First-principles data

Compound; Symmetry; Case; Method; Remark; Result; measured
TaCuBa2O6; No. 225; -; r2SCAN; -; "stiffness matrix element C11 242 GPa; stiffness matrix element C12 107 GPa; stiffness matrix element C44 104 GPa"; -
Ga2ZnIr3; No. 164; interstitial hydrogen; revTPSS; in a cell of 18 atoms; "E_bind (single H interstitial) -1.28 eV; V(host + one H atom) − V(host) 4.3 Å³"; -
Cu3Ca2Si2; No. 12; -; r2SCAN; -; "EFG Vzz (Ca) 2.88 ×10²¹ V/m²; Ca-site field-gradient asymmetry parameter 0.33; Ca quadrupolar coupling constant CQ (absolute value) 2.84 MHz; highest pure quadrupole resonance frequency of calcium 0.602 MHz; EFG Vzz (Si) 2.55 ×10²¹ V/m²; Si-site field-gradient asymmetry parameter 0.10"; -
In3Pd4Co; No. 10; under biaxial strain of -0.8% in the (001) plane; PBEsol; -; calculated bandgap energy 0.00 eV; -
MnVYGe2; No. 119; -; r2SCAN; -; net magnetization 0.17 μB/atom; -
ordered ReAl0.5Ga0.5Si; No. 11; -; HSE06; -; mean atomic volume 13.4 Å³ per atom; -
Rh3MgLa2Ge4; No. 115; -; r2SCAN; -; "R(450 nm) 40 %; R(550 nm) 42 %; R(633 nm) 51 %; R(650 nm) 53 %"; -
ordered AgI0.5Cl0.5; No. 122; -; r²SCAN+rVV10; -; "Ag 4d orbital occupancy per atom 9.9; Ag 4d-band center vs. VBM (occupied states) -2.61 eV; I 5p orbital occupancy per atom 5.5; I 5p-band center vs. VBM (occupied states) -2.44 eV; Cl 3p orbital occupancy per atom 5.6; Cl 3p-band center vs. VBM (occupied states) -3.59 eV"; -
CsAs2S4; No. 2; -; r²SCAN+rVV10; -; ΔE(VB1–VB2) 0.14 eV; -
InAlP2Se8; P222; -; r²SCAN+rVV10 shifted to the HSE06 gap; -; "calculated absorption onset relative to the band gap 0.25 eV; absorption threshold for vertical transitions at α = 10 μm⁻¹ 3.14 eV; coefficient of direct absorption for 589 nm light 0.00 per μm; ideal PCE at 0.5 μm absorber thickness (direct transitions only) 5.4 %"; -
ZnLaCsTe3; No. 63; -; HSE06; -; "calculated minimum direct band gap 2.29 eV; calculated Eg^SOC 2.03 eV; calculated direct gap Eg,dir with spin-orbit coupling included 2.06 eV"; band gap = 2.12 eV (orthorhombic, approximate)
Ni3Er4Si; No. 25; -; r2SCAN; 4f moments left out; net magnetization 0.00 μB/atom; -